At the LDA level, KGaO2 in I-42d shows a unit cell volume of 226.7 Å³, a number of atoms in the cell of 16 and a volume per atom of 14.17 Å³.

At the r2SCAN+rVV10 level, PbGeS3 in P21/c shows a unit cell volume of 497.8 Å³ and a number of formula units Z of 4.

According to PET-OMat-S (machine-learned potential), NiCu6 in C2/m has a unit cell volume of 162.4 Å³ and a number of atoms in the cell of 14.

At the PBEsol level, PbSnO3 in R32 shows a unit cell volume (hexagonal axes, Z = 6) of 445.8 Å³.

According to PET-MAD-S 1.6 (machine-learned potential), SrAuGaN in P4/nmm has a unit cell volume of 153.2 Å³ and a number of formula units Z of 2.

At the r2SCAN+rVV10 level, Cs2Pd2NpS4 in C2/m shows a unit cell volume of 462.6 Å³ and a number of atoms in the cell of 18.

At the HSEsol level, La3SbSe3 in P2221 shows a unit cell volume of 762.4 Å³, a number of atoms in the cell of 28 and a volume per atom of 27.23 Å³.

At the MACE-MPA-0 (machine-learned potential) level, Ca2Ni6SiC in R-3m shows a unit cell volume (hexagonal axes, 30 atoms) of 417.5 Å³ and a volume per atom of 13.92 Å³.

At the PBEsol level, HfTaRu2 in Fm-3m shows a unit cell volume (16 atoms) of 255.2 Å³.

At the MS2 level, WNbSiGe in Pmm2 shows a unit cell volume (Z = 2) of 126.0 Å³.

At the r²SCAN level, PdPt3Ge2 in Pmc21 shows a unit cell volume of 186.5 Å³ and a number of formula units Z of 2.

At the r2SCAN+rVV10 level, PbSe in R3m shows a unit cell volume (hexagonal axes) of 583.6 Å³ and a number of formula units Z of 9.

At the PBEsol level, ordered InAs0.25Sb0.75 in I-42m shows a unit cell volume (16 atoms) of 527.5 Å³.

According to PBEsol, Ba2PbMoO6 in I4/m has a unit cell volume (Z = 2) of 313.4 Å³.

At the r²SCAN level, BaMg20B32 in P6/mmm shows a unit cell volume of 621.2 Å³ and a number of formula units Z of 1.

According to HSE06, W9O25 in P2/m has a unit cell volume (Z = 1) of 465.5 Å³ and a volume per atom of 13.69 Å³.